Ag5CuB10O18 (P21) by HSE06 => computed band gap 3.11 eV
tetragonal Al$_2$ZnGeN$_4$ (No. 121) by full matrix elements in PBEsol, on HSE06's bands => electron mobility from full matrix elements 920 cm²/(V s), hole mobility from full matrix elements 52 cm²/(V s)
monoclinic Pb$_4$SSe$_3$ (No. 12) by HISS => computed band gap 0.95 eV
HfTi3Bi2As2 (P3m1) by r2SCAN => absorption of a small sphere in water (400 to 700 nm) 11 μm²/μm³, absorption of a small sphere in water (700 to 1350 nm) 5.5 μm²/μm³